[r²SCAN+rVV10] Rb3Cd2Br3Cl4 in Immm: electron effective mass along b = 0.29 mₑ, a-axis electron effective mass = 0.35 mₑ, me* along c = 2.4 mₑ